Task: estimate the r²SCAN, against HSE06's band edges result for Al at a substitutional site in C (#227).
Answer: donor depth below Ec 4.85 eV, acceptor ionization energy ΔEA from the valence band edge 1.24 eV and depth of the defect's deepest level from the nearer band edge 1.24 eV

Task: estimate the a hydrogen-like model (on r²SCAN's band mass) result for interstitial Cl in Bi2O2S (Pnnm) (remark: a hydrogen-like estimate).
Answer: donor depth below Ec 0.00 eV

Task: estimate the r²SCAN, against HSE06's band edges result for interstitial Na in ordered HfGe0.5Si0.5O4 (#82).
Answer: donor depth below Ec 1.62 eV, acceptor ionization energy ΔEA from the valence band edge 4.84 eV and depth of the defect's deepest level from the nearer band edge 1.62 eV

Q: What does r²SCAN+rVV10, against HSE06's band edges give for substitutional Bi on the Se site in ordered Mg0.8Cd0.2Se (#156)?
A: The donor depth below Ec is 1.88 eV, the acceptor ionization energy ΔEA from the valence band edge is 1.58 eV and the depth of the defect's deepest level from the nearer band edge is 1.04 eV.

Task: estimate the r²SCAN, against HSE06's band edges result for N on O's site in WO3 (Pbcm).
Answer: donor depth below Ec 1.27 eV, depth of the defect's deepest level from the nearer band edge 1.27 eV, acceptor ionization energy ΔEA from the valence band edge 1.63 eV, classical carrier capture barrier ΔEb 0.05 eV and E_peak of the acceptor emission 0.46 eV

Task: estimate the r²SCAN, against HSE06's band edges result for substitutional Mg on the Al site in sodium calcium aluminum phosphide Na3Ca3AlP4 (#186).
Answer: donor depth below Ec 1.90 eV

Task: estimate the r²SCAN, against HSE06's band edges result for substitutional Pd on the Si site in BeSiAsP (#9).
Answer: donor depth below Ec 1.27 eV

Q: What does r²SCAN, against HSE06's band edges give for interstitial H in MgZnSi2As4 (I-4)?
A: The donor depth below Ec is 0.83 eV, the depth of the defect's deepest level from the nearer band edge is 0.83 eV, the acceptor ionization energy ΔEA from the valence band edge is 0.98 eV and the E_f(H_i⁺, EF = E_VBM) is 0.85 eV.

Q: What does r²SCAN+rVV10, against HSE06's band edges give for Sb on Te's site in Li2InAlTeSe3 (Pc)?
A: The donor depth below Ec is 2.30 eV, the acceptor ionization energy ΔEA from the valence band edge is 1.53 eV, the depth of the defect's deepest level from the nearer band edge is 1.34 eV, the E_peak of the acceptor emission is 1.17 eV and the classical carrier capture barrier ΔEb is 0.95 eV.

Q: What does a hydrogen-like model (on r²SCAN's band mass) give for Bi on Si's site in SiB3 (Imma) (remark: a hydrogen-like estimate)?
A: The donor depth below Ec is 0.05 eV and the depth of the defect's deepest level from the nearer band edge is 0.05 eV.

Q: What does a hydrogen-like model (on r²SCAN+rVV10's band mass) give for interstitial Li in HoSeBr (#59) (remark: a hydrogen-like estimate; 4f levels left out)?
A: The donor depth below Ec is 0.08 eV and the depth of the defect's deepest level from the nearer band edge is 0.08 eV.

Task: estimate the r²SCAN, against HSE06's band edges result for an O self-interstitial in scheelite-type VScO4 (#88).
Answer: donor depth below Ec 2.77 eV, acceptor ionization energy ΔEA from the valence band edge 2.55 eV and depth of the defect's deepest level from the nearer band edge 1.43 eV

Q: What does r²SCAN+rVV10, against HSE06's band edges give for substitutional Ge on the Te site in ordered Mg0.75Zn0.25Te (#215)?
A: The donor depth below Ec is 2.21 eV, the acceptor ionization energy ΔEA from the valence band edge is 1.50 eV and the depth of the defect's deepest level from the nearer band edge is 1.32 eV.

Q: What does r²SCAN, against HSE06's band edges give for substitutional Pd on the Ga site in ordered Ga0.75Al0.25P (#121)?
A: The donor depth below Ec is 1.77 eV, the acceptor ionization energy ΔEA from the valence band edge is 0.88 eV and the depth of the defect's deepest level from the nearer band edge is 0.88 eV.

Q: What does r²SCAN, against HSE06's band edges give for substitutional Sc on the Zr site in Zr3O3N2 (#63)?
A: The donor depth below Ec is 3.21 eV, the depth of the defect's deepest level from the nearer band edge is 0.87 eV and the depth of the impurity acceptor level above the top of the valence band is 0.87 eV.

Task: estimate the r²SCAN, against HSE06's band edges result for K on Pb's site in PbCrO4 (I41/amd).
Answer: donor depth below Ec 2.74 eV, acceptor ionization energy ΔEA from the valence band edge 0.25 eV and depth of the defect's deepest level from the nearer band edge 0.25 eV